DFT (r2SCAN) gives the monoclinic Al3Cu2Ca2(010) surface in C2/m (terminated by Al3Cu2Ca2 over Al3Cu2Ca2) a surface relaxation Δz of the outer Ca atoms (relative to the slab center, outward positive) of 0.23 Å, a surface relaxation Δz of the outer Cu atoms (relative to the slab center, outward positive) of -0.14 Å and a surface relaxation Δz of the outer Al atoms (relative to the slab center, outward positive) of -0.03 Å. DFT (r2SCAN) gives orthorhombic TaSrO3 in Imma an ε′(633 nm) of -1.6 and an ε2 at 633 nm of 0.46.